First-principles data

When alpha-quartz-type GaAsO$_{4}$ in No. 152 is calculated with SevenNet-0+D3(BJ) (machine-learned potential), the unit cell volume is 249.0 Å³ and the number of atoms in the cell is 18. We ran PBEsol on PbSi$_{3}$ in No. 59 and found that its volume of the unit cell is 193.3 Å³, its number of atoms in the cell is 8 and its volume per atom is 24.16 Å³. When L10 NiPd is calculated with HSE06, the cell volume V (2 atoms) is 27.06 Å³. When Fe$_{4}$Co$_{3}$Pd in No. 139 is calculated with MACE-MPA-0 (machine-learned potential) (remark: doubtful: it relaxed to a cell whose proportions differ from the given one's by over 8%), the volume of the conventional unit cell (16 atoms) is 196.6 Å³.